Computed values

rhombohedral Mg3Ag2In3 (R32, #155) by DFT-r2SCAN -> distance to the convex hull 53 meV per atom, E_coh per atom 2.36 eV atom⁻¹, density of states at the Fermi energy 0.37 per eV per atom, Sommerfeld parameter γ from the bare DOS at E_F 7.04 mJ/(mol K²), density ρ 6.19 g/cm^3
tetragonal La3ZrZn4 (P4/mmm, #123) by DFT-r2SCAN -> distance to the convex hull 48 meV per atom, E_coh per atom 3.20 eV atom⁻¹, density of states at the Fermi energy 0.89 per eV per atom, Sommerfeld parameter γ from the bare DOS at E_F 16.80 mJ/(mol K²), density ρ 6.63 g/cm^3
monoclinic Ti4Ta4W3 (C2/m, #12) by DFT-r2SCAN -> distance to the convex hull 52 meV per atom, E_coh per atom 6.78 eV atom⁻¹, density of states at the Fermi energy 0.89 per eV per atom, Sommerfeld parameter γ from the bare DOS at E_F 23.1 mJ/(mol K²), density ρ 13.05 g/cm^3, formation energy with SOC -0.005 eV atom⁻¹
CoPdSb4 (P2/m) by DFT-r2SCAN -> distance to the convex hull 8 meV per atom, E_coh per atom 3.40 eV atom⁻¹, density of states at the Fermi energy 0.25 per eV per atom, Sommerfeld parameter γ from the bare DOS at E_F 3.60 mJ/(mol K²), density ρ 8.21 g/cm^3, formation energy with SOC -0.228 eV atom⁻¹
Mn3Fe2Ge3 (P63/mcm) by DFT-r2SCAN -> heat capacity at 50 K and constant volume 44.8 J/(mol K), heat capacity at 100 K and constant volume 116.8 J/(mol K), heat capacity at 200 K and constant volume 171.2 J/(mol K), heat capacity at 298 K and constant volume 185.6 J/(mol K), heat capacity at 600 K and constant volume 196.0 J/(mol K), heat capacity at 1000 K and constant volume 198.4 J/(mol K)
ZrTa4Ir5 (P4/mmm) by DFT-r2SCAN -> distance to the convex hull 56 meV per atom, E_coh per atom 7.98 eV atom⁻¹, density of states at the Fermi energy 0.77 per eV per atom, Sommerfeld parameter γ from the bare DOS at E_F 18.1 mJ/(mol K²), density ρ 18.25 g/cm^3, formation energy with SOC -0.668 eV atom⁻¹
monoclinic ordered W0.75Mo0.25 (P2/m, #10) by DFT-r2SCAN -> distance to the convex hull 5 meV per atom, E_coh per atom 7.38 eV atom⁻¹, density of states at the Fermi energy 0.42 per eV per atom, Sommerfeld parameter γ from the bare DOS at E_F 0.99 mJ/(mol K²), density ρ 16.96 g/cm^3, formation energy with SOC 0.007 eV atom⁻¹
rhombohedral NiSbSn (R-3m, #166), -1.5% biaxial strain in the (0001) plane by PBEsol+DMFT -> Sommerfeld coefficient 4.395 mJ/(mol K²)